Calculations on Tm4Rh7Ge6 in Im-3m with r²SCAN yield a volume of the conventional unit cell of 567.1 Å³ and a number of formula units Z of 2. With PBE+D3(BJ), we obtain for Ga4Te3Se in P3m1 a cell volume V of 229.0 Å³ and a number of formula units Z of 1. Calculations on trigonal CoNi2H in P-3m1, #164 with r²SCAN yield a volume of the conventional unit cell (Z = 1) of 33.80 Å³. With GGA-PBEsol, we obtain for CoPd2Si6 in I4/mmm a unit-cell volume of 261.7 Å³, a number of atoms in the cell of 18 and a volume per atom of 14.54 Å³.